| compound | symmetry | method | result |
|---|---|---|---|
| Zr$_{2}$FeRh | P4/mmm, no. 123 | r2SCAN | E above hull 45 meV/atom; cohesive energy E$_{c}$ 5.84 eV atom⁻¹; density of states at the Fermi level 0.56 per eV per atom; band value of the electronic specific heat coefficient 5.32 mJ/(mol K²); ρ 8.32 g/cm^3 |
| Sc$_{4}$In$_{2}$CN | P$\bar{3}$m1, no. 164 | r2SCAN | E above hull 59 meV/atom; cohesive energy E$_{c}$ 5.17 eV atom⁻¹; density of states at the Fermi level 0.43 per eV per atom; band value of the electronic specific heat coefficient 8.24 mJ/(mol K²); ρ 5.07 g/cm^3 |
| Cr$_{3}$NiB$_{3}$ | Cmcm, no. 63 | r2SCAN | E above hull 34 meV/atom; cohesive energy E$_{c}$ 5.15 eV atom⁻¹; density of states at the Fermi level 0.44 per eV per atom; band value of the electronic specific heat coefficient 7.21 mJ/(mol K²); ρ 6.69 g/cm^3 |
| Zr$_{6}$NbRh$_{2}$ | C2/m, no. 12 | r2SCAN | E above hull 82 meV/atom; cohesive energy E$_{c}$ 6.03 eV atom⁻¹; density of states at the Fermi level 0.81 per eV per atom; band value of the electronic specific heat coefficient 17.19 mJ/(mol K²); ρ 7.81 g/cm^3 |
| Pd$_{2}$AuSn$_{4}$ | C2/m, no. 12 | r2SCAN | E above hull 49 meV/atom; cohesive energy E$_{c}$ 3.81 eV atom⁻¹; density of states at the Fermi level 0.34 per eV per atom; band value of the electronic specific heat coefficient 5.67 mJ/(mol K²); ρ 9.48 g/cm^3; formation energy per atom including spin-orbit coupling -0.286 eV atom⁻¹ |
| WRu$_{2}$Pt | P4/mmm, no. 123 | r2SCAN | E above hull 69 meV/atom; cohesive energy E$_{c}$ 6.74 eV atom⁻¹; density of states at the Fermi level 0.40 per eV per atom; band value of the electronic specific heat coefficient 3.80 mJ/(mol K²); ρ 16.79 g/cm^3; formation energy per atom including spin-orbit coupling -0.172 eV atom⁻¹ |
| Cu$_{3}$Mn$_{4}$S$_{8}$ | Cm, no. 8 | r2SCAN | E above hull 42 meV/atom; cohesive energy E$_{c}$ 3.92 eV atom⁻¹; density of states at the Fermi level 0.23 per eV per atom; band value of the electronic specific heat coefficient 8.2 mJ/(mol K²); ρ 4.17 g/cm^3 |
| Yb$_{4}$(AsO$_{2}$)$_{2}$(AsO$_{3}$)(AsO$_{4}$) | P1, no. 1 | r2SCAN | E above hull 201 meV/atom; cohesive energy E$_{c}$ 4.90 eV atom⁻¹; density of states at the Fermi level 0.65 per eV per atom; band value of the electronic specific heat coefficient 28.9 mJ/(mol K²); ρ 7.15 g/cm^3; formation energy per atom including spin-orbit coupling -2.241 eV atom⁻¹ |
| CaMgTl$_{2}$ | Fm$\bar{3}$m, no. 225 | r2SCAN | E above hull 0.0 meV/atom; cohesive energy E$_{c}$ 2.32 eV atom⁻¹; density of states at the Fermi level 0.22 per eV per atom; band value of the electronic specific heat coefficient 2.08 mJ/(mol K²); ρ 7.57 g/cm^3; formation energy per atom including spin-orbit coupling -0.369 eV atom⁻¹ |
| Mn$_{2}$AsO$_{6}$ | P321, no. 150 | r2SCAN+U | E above hull 16 meV/atom; density of states at the Fermi level 0.05 per eV per atom; band value of the electronic specific heat coefficient 1.08 mJ/(mol K²); ρ 5.38 g/cm^3 |
| Sc$_{4}$Pd$_{3}$ | R$\bar{3}$m, no. 166 | r2SCAN | E above hull 63 meV/atom; cohesive energy E$_{c}$ 4.80 eV atom⁻¹; density of states at the Fermi level 0.71 per eV per atom; band value of the electronic specific heat coefficient 11.76 mJ/(mol K²); ρ 6.00 g/cm^3 |
| CoGa$_{4}$ | R$\bar{3}$m, no. 166 | r2SCAN | E above hull 82 meV/atom; cohesive energy E$_{c}$ 3.28 eV atom⁻¹; density of states at the Fermi level 0.34 per eV per atom; band value of the electronic specific heat coefficient 4.00 mJ/(mol K²); ρ 6.78 g/cm^3 |
| Fe$_{3}$Ni$_{6}$Ir | P2$_{1}$/m, no. 11 | r2SCAN | E above hull 73 meV/atom; cohesive energy E$_{c}$ 4.97 eV atom⁻¹; density of states at the Fermi level 0.68 per eV per atom; band value of the electronic specific heat coefficient 16.1 mJ/(mol K²); ρ 10.36 g/cm^3; formation energy per atom including spin-orbit coupling -0.072 eV atom⁻¹ |
| Cs$_{2}$CaPd$_{3}$F$_{12}$ | R$\bar{3}$m, no. 166 | r2SCAN | E above hull 50 meV/atom; cohesive energy E$_{c}$ 3.77 eV atom⁻¹; density of states at the Fermi level 0.06 per eV per atom; band value of the electronic specific heat coefficient 2.3 mJ/(mol K²); ρ 4.38 g/cm^3 |
| MnPd3Au6 | P-1 | r2SCAN | E above hull 33 meV/atom; cohesive energy E$_{c}$ 3.79 eV atom⁻¹; density of states at the Fermi level 0.30 per eV per atom; band value of the electronic specific heat coefficient 7.2 mJ/(mol K²); ρ 15.68 g/cm^3; formation energy per atom including spin-orbit coupling -0.191 eV atom⁻¹ |
| Ca$_{2}$HfTaAs$_{4}$ | P2/m, no. 10 | r2SCAN | E above hull 43 meV/atom; cohesive energy E$_{c}$ 4.86 eV atom⁻¹; density of states at the Fermi level 0.30 per eV per atom; band value of the electronic specific heat coefficient 5.68 mJ/(mol K²); ρ 7.02 g/cm^3; formation energy per atom including spin-orbit coupling -1.116 eV atom⁻¹ |
| Hf$_{2}$Pd$_{9}$Te | P4/mmm, no. 123 | r2SCAN | E above hull 26 meV/atom; cohesive energy E$_{c}$ 4.99 eV atom⁻¹; density of states at the Fermi level 0.47 per eV per atom; band value of the electronic specific heat coefficient 13.3 mJ/(mol K²); ρ 12.33 g/cm^3; formation energy per atom including spin-orbit coupling -0.660 eV atom⁻¹ |
| ZrNbAg | P4/nmm, no. 129 | r2SCAN | E above hull 8 meV/atom; cohesive energy E$_{c}$ 5.07 eV atom⁻¹; density of states at the Fermi level 0.83 per eV per atom; band value of the electronic specific heat coefficient 5.88 mJ/(mol K²); ρ 8.41 g/cm^3 |
| Pd$_{2}$InSn | Pmmn, no. 59 | r2SCAN | E above hull 46 meV/atom; cohesive energy E$_{c}$ 3.96 eV atom⁻¹; density of states at the Fermi level 0.46 per eV per atom; band value of the electronic specific heat coefficient 4.32 mJ/(mol K²); ρ 9.19 g/cm^3; formation energy per atom including spin-orbit coupling -0.489 eV atom⁻¹ |
| AuAsO$_{3}$ | C2/m, no. 12 | r2SCAN | E above hull 57 meV/atom; cohesive energy E$_{c}$ 3.79 eV atom⁻¹; density of states at the Fermi level 0.03 per eV per atom; band value of the electronic specific heat coefficient 0.35 mJ/(mol K²); ρ 8.29 g/cm^3; formation energy per atom including spin-orbit coupling -0.824 eV atom⁻¹ |
| Sr2NiIn2Sn4 | I4/mmm | r2SCAN | E above hull 113 meV/atom; cohesive energy E$_{c}$ 3.26 eV atom⁻¹; density of states at the Fermi level 0.43 per eV per atom; band value of the electronic specific heat coefficient 9.09 mJ/(mol K²); ρ 6.63 g/cm^3; formation energy per atom including spin-orbit coupling -0.366 eV atom⁻¹ |
| Zr$_{3}$PdPt$_{2}$ZnIn$_{2}$ | Amm2, no. 38 | r2SCAN | E above hull 0.0 meV/atom; cohesive energy E$_{c}$ 5.17 eV atom⁻¹; density of states at the Fermi level 0.29 per eV per atom; band value of the electronic specific heat coefficient 6.12 mJ/(mol K²); ρ 10.48 g/cm^3; formation energy per atom including spin-orbit coupling -0.858 eV atom⁻¹ |
| TiCo$_{2}$Zn | Fm$\bar{3}$m, no. 225 | r2SCAN | E above hull 0.0 meV/atom; cohesive energy E$_{c}$ 4.19 eV atom⁻¹; density of states at the Fermi level 0.44 per eV per atom; band value of the electronic specific heat coefficient 4.20 mJ/(mol K²); ρ 7.86 g/cm^3 |
| HfZr2Ni2 | P4/mbm | r2SCAN | E above hull 63 meV/atom; cohesive energy E$_{c}$ 5.73 eV atom⁻¹; density of states at the Fermi level 1.01 per eV per atom; band value of the electronic specific heat coefficient 11.90 mJ/(mol K²); ρ 9.06 g/cm^3; formation energy per atom including spin-orbit coupling -0.324 eV atom⁻¹ |